Computed values

Crystal, Symmetry, System, Theory, "Lowest energy found relative to the nearest pair (charge 0, 3.61 Å apart) [eV]"
4H-SiC, No. 186, P–Ga defect pair (P(C)–Ga(Si)), r2SCAN, 0.11